First-principles data

compound; symmetry; functional; remark; result
WAl2C2; P-6m2; HSE06; -; volume of the conventional unit cell (5 atoms) 57.55 Å³
NiAs-type PtSn; P6_3/mmc; r2SCAN; -; volume of the conventional unit cell (Z = 2) 81.37 Å³
Cd1 Co2 Mg1 O4; Pm; PBE; not the ground state; "volume of the conventional unit cell 105.2 Å³; number of formula units Z 1"
C1 Ge2 O2; I-4m2; MACE-MPA-0+D3(BJ) (machine-learned potential); -; volume of the conventional unit cell (10 atoms) 124.4 Å³
As2 O1 Sr4; I4/mmm; r2SCANh; -; volume of the conventional unit cell (Z = 2) 383.3 Å³
Al2 As1 P1; P3m1; PBEsol; -; "volume of the conventional unit cell 86.60 Å³; number of formula units Z 1; volume per atom 21.65 Å³"
Cu3 S4 Zr1; I-42m; PBEsol; -; "volume of the conventional unit cell 301.0 Å³; number of atoms in the cell 16"
ZnAu2Cl4; P42/nnm; r2SCAN+rVV10; -; volume of the conventional unit cell (14 atoms) 350.6 Å³